[HSE06 + SOC] MgAlO(PO4) in P21/c, electrons: highest power factor over relaxation time (300 K) = 2.9 ×10¹⁰ W/(m K² s), highest power factor over relaxation time (600 K) = 8.1 ×10¹⁰ W/(m K² s), highest power factor over relaxation time (900 K) = 15 ×10¹⁰ W/(m K² s)
[r²SCAN + SOC] Zn2TiO4 (zinc orthotitanate) in Imma, free carriers (electrons): highest power factor over relaxation time (300 K) = 5.0 ×10¹⁰ W/(m K² s), highest power factor over relaxation time (600 K) = 15 ×10¹⁰ W/(m K² s), highest power factor over relaxation time (900 K) = 25 ×10¹⁰ W/(m K² s)
[HSE06 + SOC] CaRhF5 in C2/c, hole-type charge carriers (remark: The holes are so heavy that they may hop rather than move in bands, which the calculation assumes): highest power factor over relaxation time (300 K) = 10 ×10¹⁰ W/(m K² s), highest power factor over relaxation time (600 K) = 9.3 ×10¹⁰ W/(m K² s), highest power factor over relaxation time (900 K) = 8.7 ×10¹⁰ W/(m K² s)
[r²SCAN + SOC] Ba3Te2O9 in P63/mmc, free carriers (electrons): highest power factor over relaxation time (600 K) = 7.8 ×10¹⁰ W/(m K² s), highest power factor over relaxation time (900 K) = 12 ×10¹⁰ W/(m K² s)
[HSE06 + SOC] AgBiZnO4 in Imma, free carriers (electrons): highest power factor over relaxation time (300 K) = 2.1 ×10¹⁰ W/(m K² s), highest power factor over relaxation time (600 K) = 5.7 ×10¹⁰ W/(m K² s), highest power factor over relaxation time (900 K) = 10 ×10¹⁰ W/(m K² s)
[r²SCAN + SOC] GaGeAsSe in P3m1, hole-type charge carriers (remark: The undoped crystal's own electrons and holes change the coefficient by 10 μV/K or more up to 10¹⁸ per cm³ at 900 K, and the second set's often at heavier doping and lower temperature too. Those values hang on the gap, and on giving electrons and holes the same relaxation time. r2SCAN usually makes a gap too narrow. HSE06 gives these bands a gap of 1.10 eV): highest power factor over relaxation time (300 K) = 4.7 ×10¹⁰ W/(m K² s), highest power factor over relaxation time (600 K) = 12 ×10¹⁰ W/(m K² s), highest power factor over relaxation time (900 K) = 21 ×10¹⁰ W/(m K² s)
[HSE06 + SOC] pirquitasite (silver zinc tin sulfide) in I-4, free carriers (electrons): highest power factor over relaxation time (300 K) = 1.7 ×10¹⁰ W/(m K² s), highest power factor over relaxation time (600 K) = 4.6 ×10¹⁰ W/(m K² s), highest power factor over relaxation time (900 K) = 8.2 ×10¹⁰ W/(m K² s)
[r²SCAN + SOC] YbAuSb in P63mc, free carriers (electrons) (remark: The undoped crystal's own electrons and holes change the coefficient by 10 μV/K or more up to 10²¹ per cm³ at 300 K, up to 10²¹ at 600 K and up to 10²¹ at 900 K, and the second set's often at heavier doping and lower temperature too. Those values hang on the overlap, and on giving electrons and holes the same relaxation time. r2SCAN can close a real gap): highest power factor over relaxation time (with a coefficient of at least 100 microvolt per K, 600 K) = 57 ×10¹⁰ W/(m K² s)